DFT results

Within DFT (PBEsol), rhombohedral Pb$_3$ZnSTe$_3$ (R3m) is found to have a shear modulus (VRH average) of 13.09 GPa, a modulus of elasticity (Hill average) of 36.23 GPa, an elastic tensor component C$_{11}$ of 66.11 GPa, an elastic tensor component C$_{12}$ of 47.87 GPa, an elastic tensor component C$_{13}$ of 41.48 GPa and an elastic tensor component C$_{33}$ of 74.20 GPa.